With r2SCAN+rVV10, we obtain for AuLa₅Te₄ [I4/m] a shear modulus of 28.1 GPa, a Young's modulus of 72.8 GPa, a Poisson ratio of 0.30, a density of 7.04 g/cm³, a hydrostatic bulk modulus of 59.8 GPa and a universal anisotropy index of 2.2.
With CAM-B3LYP, we obtain for ZrZnCu₂S₄ [Pmn2₁] a theoretical band gap of 5.21 eV.